Calculated properties

- wurtsalt ZnZrN2 (P3m1): diffusion Monte Carlo on cohesion (with LDA's fixed nodes, against r2SCAN) correction by diffusion Monte Carlo to the cohesive energy -0.13 eV per atom